First-principles data

r2SCAN meta-GGA gives Gd4FeO4Se4 in C2/m an E_above_hull of 86 meV atom⁻¹, an atomisation energy per atom of 5.81 eV per atom, an electronic DOS g(E_F) of 0.18 per eV per atom, a Sommerfeld parameter γ from the bare DOS at E_F of 5.5 mJ/(mol K²) and a density of 6.87 g/cm^3. r2SCAN meta-GGA gives Ag6MgSc2 in C2/m, No. 12 an E_above_hull of 52 meV atom⁻¹, an atomisation energy per atom of 3.19 eV per atom, an electronic DOS g(E_F) of 0.49 per eV per atom, a Sommerfeld parameter γ from the bare DOS at E_F of 10.44 mJ/(mol K²) and a density of 7.62 g/cm^3. r2SCAN meta-GGA gives FeSeS in Pmn21 a constant-volume heat capacity at 50 K of 6.0 J/(mol K), a constant-volume heat capacity at 100 K of 27.3 J/(mol K), a constant-volume heat capacity at 200 K of 54.9 J/(mol K), a constant-volume heat capacity at 298 K of 64.8 J/(mol K), a constant-volume heat capacity at 600 K of 72.0 J/(mol K) and a constant-volume heat capacity at 1000 K of 73.8 J/(mol K). r2SCAN+rVV10 predicts that Te3Se in P4/mmm, No. 123 has an E_above_hull of 128 meV atom⁻¹, an atomisation energy per atom of 2.44 eV per atom, an electronic DOS g(E_F) of 0.52 per eV per atom, a Sommerfeld parameter γ from the bare DOS at E_F of 4.92 mJ/(mol K²), a density of 6.52 g/cm^3 and a ΔE_f with SOC of 0.106 eV per atom. r2SCAN meta-GGA gives Cu2RhZr in I4/mmm, No. 139 an E_above_hull of 2 meV atom⁻¹, an atomisation energy per atom of 5.17 eV per atom, an electronic DOS g(E_F) of 0.33 per eV per atom, a Sommerfeld parameter γ from the bare DOS at E_F of 3.12 mJ/(mol K²) and a density of 9.23 g/cm^3. PET-OMat, harmonic, on a structure that the potential relaxed and DFT didn't gives ZnCu2V in P4/mmm, No. 123 an upper edge divided by lower edge of the lowest-frequency gap in the phonon spectrum computed with a machine-learning force field (1 without a gap) of 1, a MLIP zero-point energy E_ZPE of 31.0 meV atom⁻¹ and a harmonic lattice entropy at 298 K from ML force field phonons of 130.8 J/(mol K). r2SCAN+U gives MnOF in Pm, No. 6 an E_above_hull of 33 meV atom⁻¹, an electronic DOS g(E_F) of 0.04 per eV per atom, a Sommerfeld parameter γ from the bare DOS at E_F of 0.30 mJ/(mol K²) and a density of 4.47 g/cm^3. r2SCAN meta-GGA gives SrLaPdAu in Amm2 an E_above_hull of 43 meV atom⁻¹, an atomisation energy per atom of 4.10 eV per atom, an electronic DOS g(E_F) of 0.71 per eV per atom, a Sommerfeld parameter γ from the bare DOS at E_F of 6.68 mJ/(mol K²), a density of 8.05 g/cm^3 and a ΔE_f with SOC of -0.796 eV per atom. r2SCAN meta-GGA predicts that Ba2Au3GaAl4 in P-4m2 has an E_above_hull of 33 meV atom⁻¹, an atomisation energy per atom of 3.75 eV per atom, an electronic DOS g(E_F) of 0.53 per eV per atom, a Sommerfeld parameter γ from the bare DOS at E_F of 12.4 mJ/(mol K²), a density of 7.65 g/cm^3 and a ΔE_f with SOC of -0.613 eV per atom. DFT (PBEsol) predicts that B2PBi in R3m, No. 160 has a 298.15 K entropy of 73.92 J/(mol K). r2SCAN meta-GGA gives MgPd2Si in Cmcm an E_above_hull of 0.0 meV atom⁻¹, an atomisation energy per atom of 4.33 eV per atom, an electronic DOS g(E_F) of 0.28 per eV per atom, a Sommerfeld parameter γ from the bare DOS at E_F of 2.64 mJ/(mol K²) and a density of 7.21 g/cm^3. r2SCAN meta-GGA gives Re2Eu5O12 in C2/m, No. 12 an E_above_hull of 0.0 meV atom⁻¹, an atomisation energy per atom of 5.93 eV per atom, an electronic DOS g(E_F) of 0.70 per eV per atom, a Sommerfeld parameter γ from the bare DOS at E_F of 31.2 mJ/(mol K²), a density of 8.14 g/cm^3 and a ΔE_f with SOC of -2.774 eV per atom. DFT (PBEsol) predicts that CaBa2S3 in P-3m1, No. 164 has a 298.15 K entropy of 216.36 J/(mol K). r2SCAN, harmonic gives Mo11Sc9Ge4Si12 in Pm, No. 6 (element: Ge) a r2SCAN ratio of the top to the bottom of the first phonon gap (1 if gapless) of 1.02, a zero-point vibrational energy (ZPVE) from the r2SCAN meta-GGA of 46.3 meV atom⁻¹, a r²SCAN-calculated S_vib at 298 K of 857 J/(mol K), a r2SCAN Ge-projected mean phonon frequency ⟨ω⟩ of 213 cm-1, a Ge-sublattice mean force constant at the r2SCAN level of 214 N/m and an RMS displacement of Ge along one axis at 0 K (r2SCAN) of 0.0354 angstrom. r2SCAN meta-GGA predicts that Sc4Si3 in I-43d, No. 220 has an E_above_hull of 63 meV atom⁻¹, an atomisation energy per atom of 5.07 eV per atom, an electronic DOS g(E_F) of 0.13 per eV per atom, a Sommerfeld parameter γ from the bare DOS at E_F of 2.17 mJ/(mol K²) and a density of 3.19 g/cm^3. r2SCAN meta-GGA predicts that Pt2BaSi2 in C2/c, No. 15 has an E_above_hull of 0.0 meV atom⁻¹, an atomisation energy per atom of 5.58 eV per atom, an electronic DOS g(E_F) of 0.31 per eV per atom, a Sommerfeld parameter γ from the bare DOS at E_F of 3.60 mJ/(mol K²), a density of 9.00 g/cm^3 and a ΔE_f with SOC of -1.021 eV per atom.